Calculated properties

Formula	Space group	Method	Volume of the conventional unit cell [Å³]	Number of atoms in the cell	Volume per atom [Å³]
AgRu	Pmma	DFT-PBEsol	60.39	4	15.10
YLaN2	P4/mmm	AM05	65.08	4	16.27